{"formula": "BaSrSn2N4", "sg": "I-4", "xc": "r2SCAN", "softest optical mode frequency at q = 0 (negative if unstable) [1/cm]": 105.2, "⟨ε_∞⟩": 6.058, "directionally averaged long-wavelength refractive index": 2.461}
{"formula": "Cs2Co4Se3S", "sg": "Amm2, No. 38", "xc": "SevenNet-l3i5 (machine-learned potential)", "softest optical mode frequency at q = 0 (negative if unstable) [1/cm]": 36.55}
{"formula": "LiCdAlS3", "sg": "Cm, No. 8", "xc": "SevenNet-0 (machine-learned potential)", "softest optical mode frequency at q = 0 (negative if unstable) [1/cm]": 71.75}
{"formula": "TiNiSi4", "sg": "R-3m, No. 166", "case": "+0.75% uniaxial strain along [11-20]", "xc": "PET-OMat-S (machine-learned potential)", "softest optical mode frequency at q = 0 (negative if unstable) [1/cm]": 154.9}
{"formula": "AlB2N2P", "sg": "I-4m2, No. 119", "xc": "PET-OMat-S (machine-learned potential)", "softest optical mode frequency at q = 0 (negative if unstable) [1/cm]": 288.3, "average κ_L at 300 K [W/m-K]": 40.92, "in-plane (⊥ c) lattice thermal conductivity at 300 K [W/m-K]": 45.19, "lattice thermal conductivity in the c direction at 300 K [W/m-K]": 32.38, "isotopically pure lattice thermal conductivity κ_pure at 300 K, averaged over x, y and z [W/m-K]": 41.79}
{"formula": "Sn2Si3C4Ge", "sg": "R3m, No. 160", "case": "at 4.5 GPa", "xc": "PET-OMAD-S (machine-learned potential)", "softest optical mode frequency at q = 0 (negative if unstable) [1/cm]": 64.38}
{"formula": "chalcopyrite MgSiAs2", "sg": "I-42d, No. 122", "xc": "PBEsol", "softest optical mode frequency at q = 0 (negative if unstable) [1/cm]": 71.01, "average κ_L at 300 K [W/m-K]": 11.76, "in-plane (⊥ c) lattice thermal conductivity at 300 K [W/m-K]": 12.07, "lattice thermal conductivity in the c direction at 300 K [W/m-K]": 11.15, "isotopically pure lattice thermal conductivity κ_pure at 300 K, averaged over x, y and z [W/m-K]": 11.88}
{"formula": "MoP2", "sg": "Cmc21, No. 36", "case": "-1.5% uniaxial strain along [100], other dimensions held", "xc": "PET-OMat-S (machine-learned potential)", "softest optical mode frequency at q = 0 (negative if unstable) [1/cm]": 181.8}